Calculated properties

TaNbNi (Fmmm)
functional: DFT-r2SCAN
volume of the conventional unit cell: 372.5 Å³
number of atoms in the cell: 24

Ag3ClBr2 (P-3m1)
functional: SevenNet-0 (machine-learned potential)
unit cell volume (6 atoms): 145.0 Å³
volume per atom: 24.17 Å³

NbWMoSi6 (I4mm)
functional: PET-OMat-S (machine-learned potential)
conventional cell volume (18 atoms): 252.1 Å³

BaMo6O10 (Pnma)
functional: r²SCAN+U
cell volume V: 863.6 Å³
number of atoms in the cell: 68

KSnO3 (P4mm)
functional: DFT-r2SCAN
volume of the conventional unit cell (Z = 1): 82.41 Å³

Zr2NiAlSi3Te2 (C222_1)
functional: DFT-r2SCAN
unit cell volume (36 atoms): 694.1 Å³

Bi4S3Se3 (C2/m)
functional: SevenNet-0+D3(BJ) (machine-learned potential)
volume of the unit cell: 539.7 Å³
number of formula units Z: 2

LaNiGe (P4/nmm)
functional: r²SCAN+rVV10
cell volume V: 123.6 Å³
number of atoms in the cell: 6

ZnAlPO (P1)
functional: r²SCAN+rVV10
cell volume V (80 atoms): 1215 Å³

MgCu2In2S5 (Cm)
functional: PET-OMat-S (machine-learned potential)
cell volume (Z = 2): 440.1 Å³

ordered In0.25Ga0.75Sb0.75As0.25 (Cm)
functional: DFT (LDA)
unit cell volume: 450.0 Å³
number of atoms in the cell: 16

SrSiO2(OH)2 (P4bm)
functional: DFT-r2SCAN
unit cell volume (16 atoms): 173.8 Å³